Within r2SCAN+rVV10, C21H15F2NO (space group P21) is found to have a m*<sub>DOS</sub> (electrons) of 11 m₀, an effective DOS N<sub>c</sub> (T = 300 K) of 9.2e+20 per cm³, an energy distance from the lowest conduction band to the next of 0.00 eV, an effective mass of holes of 18 m₀, a hole DOS mass m<sub>dh</sub> of 12 m₀ and an effective valence band density of states (300 K) of 1e+21 per cm³.
BaMgGeSe4 (space group P21/m) was studied in r2SCAN+rVV10, where its m*<sub>DOS</sub> (electrons) equals 0.88 m₀, its effective DOS N<sub>c</sub> (T = 300 K) equals 2.1e+19 per cm³, its energy distance from the lowest conduction band to the next equals 0.26 eV, its effective mass of holes equals 0.90 m₀, its hole DOS mass m<sub>dh</sub> equals 2.6 m₀ and its effective valence band density of states (300 K) equals 1.1e+20 per cm³.
Within r2SCAN+rVV10, SnP2O3Cl8 (space group P-1) is found to have a m*<sub>DOS</sub> (electrons) of 1.0 m₀, an effective DOS N<sub>c</sub> (T = 300 K) of 2.6e+19 per cm³, an energy distance from the lowest conduction band to the next of 0.36 eV, an effective mass of holes of 46 m₀, a hole DOS mass m<sub>dh</sub> of 14 m₀ and an effective valence band density of states (300 K) of 1.3e+21 per cm³.
Sr<sub>3</sub>MgSb<sub>2</sub>O<sub>9</sub> (space group P-3m1) was studied in r²SCAN, where its m*<sub>DOS</sub> (electrons) equals 0.30 m₀, its effective DOS N<sub>c</sub> (T = 300 K) equals 4.2e+18 per cm³, its energy distance from the lowest conduction band to the next equals 3.84 eV, its effective mass of holes equals 1.9 m₀, its hole DOS mass m<sub>dh</sub> equals 2.9 m₀ and its effective valence band density of states (300 K) equals 1.3e+20 per cm³.
USm2Ca3P6 (space group C2/m, #12) was studied in r²SCAN, where its m*<sub>DOS</sub> (electrons) equals 8.4 m₀, its effective DOS N<sub>c</sub> (T = 300 K) equals 6.1e+20 per cm³, its energy distance from the lowest conduction band to the next equals 0.13 eV, its effective mass of holes equals 1.1 m₀, its hole DOS mass m<sub>dh</sub> equals 2.3 m₀ and its effective valence band density of states (300 K) equals 8.9e+19 per cm³.
Rb<sub>4</sub>IrO<sub>4</sub> (space group C2/m) was studied in r²SCAN, where its m*<sub>DOS</sub> (electrons) equals 10 m₀, its effective DOS N<sub>c</sub> (T = 300 K) equals 8.4e+20 per cm³, its splitting between the lowest CB and the next like-spin CB equals 0.00 eV, its effective mass of holes equals 18 m₀, its hole DOS mass m<sub>dh</sub> equals 14 m₀ and its effective valence band density of states (300 K) equals 1.4e+21 per cm³.
CaFeAsF (space group P4/nmm) was studied in r²SCAN, where its m*<sub>DOS</sub> (electrons) equals 6.6 m₀, its effective DOS N<sub>c</sub> (T = 300 K) equals 4.2e+20 per cm³, its splitting between the lowest CB and the next like-spin CB equals 0.00 eV, its effective mass of holes equals 0.72 m₀, its hole DOS mass m<sub>dh</sub> equals 1.7 m₀ and its effective valence band density of states (300 K) equals 5.7e+19 per cm³.
beryllium monoxide (space group P6<sub>3</sub>/m) was studied in r²SCAN, where its m*<sub>DOS</sub> (electrons) equals 0.65 m₀, its effective DOS N<sub>c</sub> (T = 300 K) equals 1.3e+19 per cm³, its energy distance from the lowest conduction band to the next equals 2.78 eV, its effective mass of holes equals 4.4 m₀, its hole DOS mass m<sub>dh</sub> equals 14 m₀ and its effective valence band density of states (300 K) equals 1.3e+21 per cm³.
Within r²SCAN, TlCrTeO<sub>6</sub> (space group P-31c) is found to have a m*<sub>DOS</sub> (electrons) of 0.31 m₀, an effective DOS N<sub>c</sub> (T = 300 K) of 4.3e+18 per cm³, a splitting between the lowest CB and the next like-spin CB of 1.45 eV, an effective mass of holes of 6.7 m₀, a hole DOS mass m<sub>dh</sub> of 9.6 m₀ and an effective valence band density of states (300 K) of 7.4e+20 per cm³.
Ca<sub>4</sub>ZrTi<sub>3</sub>Si<sub>4</sub>O<sub>20</sub> (space group P-1) was studied in r²SCAN, where its m*<sub>DOS</sub> (electrons) equals 5.0 m₀, its effective DOS N<sub>c</sub> (T = 300 K) equals 2.8e+20 per cm³, its energy distance from the lowest conduction band to the next equals 0.00 eV, its effective mass of holes equals 4.7 m₀, its hole DOS mass m<sub>dh</sub> equals 6.0 m₀ and its effective valence band density of states (300 K) equals 3.7e+20 per cm³.
K<sub>2</sub>PdBrCl<sub>3</sub> (space group Amm2) was studied in r2SCAN+rVV10, where its m*<sub>DOS</sub> (electrons) equals 1.4 m₀, its effective DOS N<sub>c</sub> (T = 300 K) equals 4.1e+19 per cm³, its energy distance from the lowest conduction band to the next equals 4.35 eV, its effective mass of holes equals 4.3 m₀, its hole DOS mass m<sub>dh</sub> equals 8.5 m₀ and its effective valence band density of states (300 K) equals 6.2e+20 per cm³.
KH<sub>2</sub>S<sub>4</sub> (space group P1) was studied in r2SCAN+rVV10, where its m*<sub>DOS</sub> (electrons) equals 7.8 m₀, its effective DOS N<sub>c</sub> (T = 300 K) equals 5.4e+20 per cm³, its energy distance from the lowest conduction band to the next equals 0.09 eV, its effective mass of holes equals 2.8 m₀, its hole DOS mass m<sub>dh</sub> equals 3.7 m₀ and its effective valence band density of states (300 K) equals 1.8e+20 per cm³.
Ba<sub>3</sub>SnTa<sub>2</sub>O<sub>9</sub> (space group P-3m1) was studied in r²SCAN, where its m*<sub>DOS</sub> (electrons) equals 5.7 m₀, its effective DOS N<sub>c</sub> (T = 300 K) equals 3.4e+20 per cm³, its energy distance from the lowest conduction band to the next equals 0.00 eV, its effective mass of holes equals 0.60 m₀, its hole DOS mass m<sub>dh</sub> equals 0.56 m₀ and its effective valence band density of states (300 K) equals 1.1e+19 per cm³.
SrMg<sub>2</sub>CrN<sub>4</sub> (space group Pmn2<sub>1</sub>) was studied in r²SCAN, where its m*<sub>DOS</sub> (electrons) equals 7.0 m₀, its effective DOS N<sub>c</sub> (T = 300 K) equals 4.7e+20 per cm³, its energy distance from the lowest conduction band to the next equals 0.00 eV, its effective mass of holes equals 2.1 m₀, its hole DOS mass m<sub>dh</sub> equals 2.4 m₀ and its effective valence band density of states (300 K) equals 9.2e+19 per cm³.
C<sub>3</sub>H<sub>5</sub>BrCuN<sub>3</sub>S (space group P2<sub>1</sub>/c) was studied in r2SCAN+rVV10, where its m*<sub>DOS</sub> (electrons) equals 5.2 m₀, its effective DOS N<sub>c</sub> (T = 300 K) equals 2.9e+20 per cm³, its energy distance from the lowest conduction band to the next equals 0.00 eV, its hole DOS mass m<sub>dh</sub> equals 22 m₀, its effective valence band density of states (300 K) equals 2.6e+21 per cm³ and its energy separation between the two highest valence bands equals 0.00 eV.
Within r2SCAN+rVV10, Mg(HF)2(AsF6)2 (space group P-1) is found to have a m*<sub>DOS</sub> (electrons) of 0.95 m₀, an effective DOS N<sub>c</sub> (T = 300 K) of 2.3e+19 per cm³, an energy distance from the lowest conduction band to the next of 0.91 eV, a hole DOS mass m<sub>dh</sub> of 31 m₀, an effective valence band density of states (300 K) of 4.3e+21 per cm³ and an energy separation between the two highest valence bands of 0.00 eV.
Within r2SCAN+U, Ca<sub>2</sub>Mn<sub>2</sub>O<sub>7</sub> (space group P-1) is found to have a m*<sub>DOS</sub> (electrons) of 11 m₀, an effective DOS N<sub>c</sub> (T = 300 K) of 9.2e+20 per cm³, a splitting between the lowest CB and the next like-spin CB of 0.22 eV, an effective mass of holes of 20 m₀, a hole DOS mass m<sub>dh</sub> of 16 m₀ and an effective valence band density of states (300 K) of 1.6e+21 per cm³.
PbPt(SO<sub>4</sub>)<sub>2</sub> (space group C2/m) was studied in r²SCAN, where its m*<sub>DOS</sub> (electrons) equals 6.3 m₀, its effective DOS N<sub>c</sub> (T = 300 K) equals 4e+20 per cm³, its energy distance from the lowest conduction band to the next equals 1.49 eV, its effective mass of holes equals 3.7 m₀, its hole DOS mass m<sub>dh</sub> equals 8.2 m₀ and its effective valence band density of states (300 K) equals 5.9e+20 per cm³.
Within r²SCAN, TiNiIrAl (space group F-43m) is found to have a m*<sub>DOS</sub> (electrons) of 3.8 m₀, an effective DOS N<sub>c</sub> (T = 300 K) of 1.9e+20 per cm³, a splitting between the lowest CB and the next like-spin CB of 0.25 eV, an effective mass of holes of 0.59 m₀, a hole DOS mass m<sub>dh</sub> of 3.1 m₀ and an effective valence band density of states (300 K) of 1.4e+20 per cm³.
Within r2SCAN+U, MnTiTaO<sub>6</sub> (space group P4<sub>2</sub>nm) is found to have a m*<sub>DOS</sub> (electrons) of 13 m₀, an effective DOS N<sub>c</sub> (T = 300 K) of 1.1e+21 per cm³, a splitting between the lowest CB and the next like-spin CB of 0.00 eV, an effective mass of holes of 3.4 m₀, a hole DOS mass m<sub>dh</sub> of 5.6 m₀ and an effective valence band density of states (300 K) of 3.3e+20 per cm³.
Ba<sub>2</sub>CrTaSe<sub>6</sub> (space group C2/m) was studied in r2SCAN+rVV10, where its m*<sub>DOS</sub> (electrons) equals 1.4 m₀, its effective DOS N<sub>c</sub> (T = 300 K) equals 4.3e+19 per cm³, its splitting between the lowest CB and the next like-spin CB equals 0.05 eV, its effective mass of holes equals 0.60 m₀, its hole DOS mass m<sub>dh</sub> equals 1.1 m₀ and its effective valence band density of states (300 K) equals 3.1e+19 per cm³.
KNaSe (space group Pnma) was studied in r2SCAN+rVV10, where its m*<sub>DOS</sub> (electrons) equals 0.26 m₀, its effective DOS N<sub>c</sub> (T = 300 K) equals 3.4e+18 per cm³, its energy distance from the lowest conduction band to the next equals 1.45 eV, its effective mass of holes equals 2.3 m₀, its hole DOS mass m<sub>dh</sub> equals 2.6 m₀ and its effective valence band density of states (300 K) equals 1.1e+20 per cm³.
ScIrO<sub>4</sub> (space group P2<sub>1</sub>/c) was studied in r²SCAN, where its m*<sub>DOS</sub> (electrons) equals 3.5 m₀, its effective DOS N<sub>c</sub> (T = 300 K) equals 1.6e+20 per cm³, its splitting between the lowest CB and the next like-spin CB equals 0.00 eV, its effective mass of holes equals 4.8 m₀, its hole DOS mass m<sub>dh</sub> equals 11 m₀ and its effective valence band density of states (300 K) equals 8.9e+20 per cm³.
Within r²SCAN, Ba9Nb2(N3)N9 (space group P-1) is found to have a m*<sub>DOS</sub> (electrons) of 6.6 m₀, an effective DOS N<sub>c</sub> (T = 300 K) of 4.3e+20 per cm³, an energy distance from the lowest conduction band to the next of 0.01 eV, an effective mass of holes of 13 m₀, a hole DOS mass m<sub>dh</sub> of 9.1 m₀ and an effective valence band density of states (300 K) of 6.8e+20 per cm³.
Within r²SCAN, TlCd<sub>2</sub>F<sub>5</sub> (space group Cmcm) is found to have a m*<sub>DOS</sub> (electrons) of 0.81 m₀, an effective DOS N<sub>c</sub> (T = 300 K) of 1.8e+19 per cm³, an energy distance from the lowest conduction band to the next of 0.33 eV, an effective mass of holes of 3.2 m₀, a hole DOS mass m<sub>dh</sub> of 7.7 m₀ and an effective valence band density of states (300 K) of 5.4e+20 per cm³.
Within r²SCAN, Li5BiO5 (space group C2/m) is found to have a m*<sub>DOS</sub> (electrons) of 0.59 m₀, an effective DOS N<sub>c</sub> (T = 300 K) of 1.1e+19 per cm³, an energy distance from the lowest conduction band to the next of 3.14 eV, an effective mass of holes of 1.3 m₀, a hole DOS mass m<sub>dh</sub> of 2.4 m₀ and an effective valence band density of states (300 K) of 9.5e+19 per cm³.
CsRb<sub>3</sub>Au<sub>2</sub>P<sub>2</sub> (space group Pm) was studied in r2SCAN+rVV10, where its m*<sub>DOS</sub> (electrons) equals 0.42 m₀, its effective DOS N<sub>c</sub> (T = 300 K) equals 6.7e+18 per cm³, its energy distance from the lowest conduction band to the next equals 0.71 eV, its effective mass of holes equals 1.8 m₀, its hole DOS mass m<sub>dh</sub> equals 1.7 m₀ and its effective valence band density of states (300 K) equals 5.4e+19 per cm³.
NaLaScNbO<sub>6</sub> (space group C2/m) was studied in r²SCAN, where its m*<sub>DOS</sub> (electrons) equals 1.9 m₀, its effective DOS N<sub>c</sub> (T = 300 K) equals 6.6e+19 per cm³, its energy distance from the lowest conduction band to the next equals 0.05 eV, its effective mass of holes equals 3.5 m₀, its hole DOS mass m<sub>dh</sub> equals 6.7 m₀ and its effective valence band density of states (300 K) equals 4.3e+20 per cm³.
Within r2SCAN+U+rVV10, Rb<sub>2</sub>CrCl<sub>5</sub> (space group P4/mmm) is found to have a m*<sub>DOS</sub> (electrons) of 4.6 m₀, an effective DOS N<sub>c</sub> (T = 300 K) of 2.4e+20 per cm³, a splitting between the lowest CB and the next like-spin CB of 1.00 eV, an effective mass of holes of 1.7 m₀, a hole DOS mass m<sub>dh</sub> of 3.2 m₀ and an effective valence band density of states (300 K) of 1.4e+20 per cm³.
Within r²SCAN, Rb3ZnB5O10 (space group P21/c) is found to have a m*<sub>DOS</sub> (electrons) of 0.54 m₀, an effective DOS N<sub>c</sub> (T = 300 K) of 1e+19 per cm³, an energy distance from the lowest conduction band to the next of 0.99 eV, an effective mass of holes of 34 m₀, a hole DOS mass m<sub>dh</sub> of 15 m₀ and an effective valence band density of states (300 K) of 1.5e+21 per cm³.
C<sub>14</sub>H<sub>14</sub>CoN<sub>2</sub>O<sub>4</sub> (space group P-1) was studied in r2SCAN+rVV10, where its m*<sub>DOS</sub> (electrons) equals 3.0 m₀, its effective DOS N<sub>c</sub> (T = 300 K) equals 1.3e+20 per cm³, its splitting between the lowest CB and the next like-spin CB equals 0.06 eV, its hole DOS mass m<sub>dh</sub> equals 18 m₀, its effective valence band density of states (300 K) equals 1.9e+21 per cm³ and its energy separation to the next valence band of the same spin equals 0.02 eV.
HgPaCl<sub>4</sub> (space group Imma) was studied in r2SCAN+rVV10, where its m*<sub>DOS</sub> (electrons) equals 4.5 m₀, its effective DOS N<sub>c</sub> (T = 300 K) equals 2.4e+20 per cm³, its splitting between the lowest CB and the next like-spin CB equals 0.06 eV, its energy offset to the CBM of the other spin channel equals 0.49 eV, its hole DOS mass m<sub>dh</sub> equals 13 m₀ and its effective valence band density of states (300 K) equals 1.2e+21 per cm³.